DFT results

At the optB88-vdW level, wurtzite zinc monoselenide in P63mc shows a unit cell volume (Z = 2) of 93.97 Å³.